Computed values

Formula; Symmetry; Case; Method; Remark; Magnetic moment per atom [Bohr magnetons per atom]
hexagonal ordered Ta0.5Nb0.5C; P63/mmc, No. 194; -; r2SCAN meta-GGA; -; 0.00
Tc3O8; Pmma; -; r2SCAN meta-GGA; -; 0.00
orthorhombic Ni3PdPtFe5(010) slab; Amm2, No. 38; 3.6 Å film; BLYP; -; 1.77
trigonal Ti2MnSr3O9; P-3m1, No. 164; -; r2SCAN+U; -; 0.00
rhombohedral Na3VO4·3H2O; R3, No. 146; -; r2SCAN meta-GGA; -; 0.00
tetragonal EuHCl; P4/nmm, No. 129; +0.5% uniaxial strain along [110]; PBEsol+U; -; 2.33
Sr2ZrVO6; P-1; -; r2SCAN+U; -; 0.00
tetragonal Co2CaAs2; I4/mmm, No. 139; -; DFT (PBEsol); -; 0.24
monoclinic EuCa3N2I2; Pm, No. 6; -; r2SCAN meta-GGA; -; 0.88
Fe6CoPd5; Immm; -; r2SCAN meta-GGA; -; 1.85
antiperovskite ZnNi3C; -; -; r2SCAN meta-GGA; -; 0.00
orthorhombic Ru2PuSi2; Fmmm, No. 69; +1.2% biaxial strain in the (001) plane; optB86b-vdW; not the ground state; 0.00
tetragonal ordered Rb0.5Na0.5N2; I41/amd, No. 141; -; r2SCAN meta-GGA; -; 0.28
orthorhombic ZnMg2Se2S; Cmc21, No. 36; -; r2SCAN meta-GGA; -; 0.00
orthorhombic InPd14Rh; Amm2, No. 38; -; r2SCAN meta-GGA; -; 0.33
trigonal Mo2FeRbO8(10-10) slab; P-3, No. 147; 14.8 Å film; r2SCAN meta-GGA; not the ground state; 0.42
monoclinic PtLiK3O4; C2/c, No. 15; -; r2SCAN meta-GGA; -; 0.00
monoclinic Pd10MoV; C2/m, No. 12; -; r2SCAN meta-GGA; -; 0.10
monoclinic PuRb3Cl6; P21/c, No. 14; -; r2SCAN+rVV10; -; 0.50
C-type Pr2O3; -; -; r2SCAN meta-GGA; 4f moments left out; 0.00
cubic FeLiRb2F6; Fm-3m, No. 225; -; r2SCAN+U; -; 0.00
monoclinic LiVO3; C2/c; -; r2SCAN meta-GGA; -; 0.00
monoclinic FeKSe2; C2/c, No. 15; +1.5% biaxial strain in the (001) plane, other dimensions held; TASK; -; 0.00
rhombohedral HgIrRu3Sb9Te3; R3, No. 146; -; r2SCAN meta-GGA; -; 0.00